{"compound": "BiSiTe₃", "space_group": "R-3", "method": "HSE06+D3", "unit cell volume (hexagonal axes) [Å³]": 932.1, "number of formula units Z": 6}
{"compound": "cesium silver titanium fluoride (Cs₂AgTiF₆)", "space_group": "Fm-3m", "method": "SevenNet-l3i5 (machine-learned potential)", "unit cell volume (40 atoms) [Å³]": 903.5}